Computed values

Formula	Space group	Functional	Remark	Result
Pm-3m Sc3InN(100) on P21/c Ag2SiS3(001)	-	r2SCAN+rVV10	this method failed a lab check: work of separation	W_sep 2.32 J/m²
Sr₂IrCu	R3m	PET-OMat-S (machine-learned potential)	-	Hill-averaged shear modulus GH 19.00 GPa; Hill-averaged Young's modulus 48.58 GPa; C11 82.08 GPa; C12 34.23 GPa; C13 13.75 GPa; C33 54.89 GPa
LaAuAgGe2	I-4m2	PET-OMAD-S (machine-learned potential)	-	incompressibility 92 GPa
xonotlite (Ca₆Si₆O₁₇(OH)₂)	P1̄	r²SCAN	-	calculated band-gap energy 5.12 eV